Calculated properties

* BaAl4As2O12 (I4/m): DFT (r2SCAN) bulk elastic modulus 179 GPa
* Cs2La2SSe3 (P3m1): rMS-RPBEl formation energy per atom -1.83 eV/atom
* Ca3In2Ge3 (Cmcm): DFT (r2SCAN) volume-normalised absorption cross-section of a small spherical particle in water over 400–700 nm 11 μm²/μm³, volume-normalised absorption cross-section of a small spherical particle in water over 700–1350 nm 4.3 μm²/μm³
* La2CoCuAg (P21/m): DFT (r2SCAN) Co-site Vzz -4.01 ×10²¹ V/m², ηQ(Co) 0.15, magnitude of CQ(Co) 40.8 MHz, highest Co NQR frequency 8.72 MHz, Cu-site Vzz 5.33 ×10²¹ V/m², ηQ(Cu) 0.74
* Ir2NiGe (Fmmm): DFT (r2SCAN) calculated VBM–CBM gap 0.00 eV
* Ba2Ni2In (R-3m): PBEsol+DMFT calculated VBM–CBM gap 0.00 eV
* ordered Ba0.5Sr1.5Sn (Pmc2_1): DFT (r2SCAN) highest phonon frequency ω_max 144 cm-1, highest long-wavelength LO phonon frequency ωLO 144 cm-1, centroid of the phonon DOS 86 cm-1, ΘD from the first moment of the phonon DOS 165 K, width of the largest phonon bandgap 0 cm-1, ZPE 16.0 meV atom⁻¹
* Ta2S3 (P2_1/m): DFT (r2SCAN) lightness (L*) 66, CIE a* 1, colour coordinate C* (CIELAB) 2
* CdHg2STe2 (Cm), zinc substitutional on cadmium, 1 of 6 replaced: hybrid DFT (HSE06) (remark: doubtful: it includes the strain energy of another functional's geometry) ΔE_sub -0.07 eV
* K3Mn2InCl9 (P-3m1): r2SCAN+U+rVV10 formation energy per atom -1.75 eV/atom
* PbBiTe3 (P-31m): DFT (r2SCAN) calculated VBM–CBM gap 0.00 eV
* Fe2Si (10-10) surface (P-62m), thickness t = 22.2 Å: hybrid DFT (HSE06) calculated VBM–CBM gap 0.00 eV
* Mg4Co7P6 (Im-3m): DFT (r2SCAN) absorptive part of the interband relative permittivity at 0.5 eV 11, absorptive part of the interband relative permittivity at 0.75 eV 16, absorptive part of the interband relative permittivity at 1 eV 28, absorptive part of the interband relative permittivity at 1.25 eV 32, absorptive part of the interband relative permittivity at 1.5 eV 27, absorptive part of the interband relative permittivity at 2 eV 23
* Rh2NiSn (Fm-3m): DFT (r2SCAN) density ρ 11.00 g/cc, cohesive energy 4.97 eV/atom
* CsPbBiBr6 (P312): hybrid DFT (HSE06) calculated direct band gap 3.953 eV
* C12H14N2O5 (P-1): r2SCAN+rVV10 minimum H–N interatomic distance 1.02 Å, minimum H–O interatomic distance 1.03 Å, minimum C–H interatomic distance 1.08 Å, minimum C–O interatomic distance 1.22 Å, minimum O–N interatomic distance 1.23 Å, nearest-neighbour spacing d(C–C) 1.38 Å
* AgInGeTe4 (I-4): DFT (r2SCAN) volume 34.6 A^3/atom
* SrAgP2O7 (P2_1/c): hybrid DFT (HSE06) calculated VBM–CBM gap 2.36 eV
* Sc4ZnSnO (Cmcm): DFT (r2SCAN) density of states at the Fermi level 0.32 per eV per atom
* SrAsH (P2_1/m): DFT (PBEsol) formation energy per atom -0.74 eV/atom
* BaMgS2 (Pmmn), holes: HSE06 with spin–orbit coupling maximum power factor per unit relaxation time (PF/τ) at room temperature 22 ×10¹⁰ W/(m K² s), maximum power factor per unit relaxation time (PF/τ) at 600 K 52 ×10¹⁰ W/(m K² s), maximum power factor per unit relaxation time (PF/τ) at 900 K 71 ×10¹⁰ W/(m K² s)
* K2DyTmS4 (P2/m): r2SCAN+rVV10 effective mass of holes in the b direction 0.61 m_e, hole effective mass along [100] 0.61 m_e, hole effective mass mh* normal to the (001) plane 3.8 m_e
* β-MnS: r2SCAN+rVV10 maximum local magnetic moment 4.09 μB, saturation magnetisation μ_0M_s 0.00 T, magnetic energy difference ΔE = E_other − EFM (lowest-energy other order) -210 meV per magnetic atom; vs experiment: ordered moment 5 μB (β, zinc blende, for Mn)
* CaCrP2O7 (P-1): r2SCAN+U RMS atomic displacement (Ca, a axis, 298 K) 0.092 Å, r.m.s. amplitude of vibration of calcium parallel to the b axis at 298 K 0.080 Å, Ca c-axis RMS displacement at 298 K 0.128 Å, RMS atomic displacement (Cr, a axis, 298 K) 0.077 Å, r.m.s. amplitude of vibration of chromium parallel to the b axis at 298 K 0.074 Å, Cr c-axis RMS displacement at 298 K 0.099 Å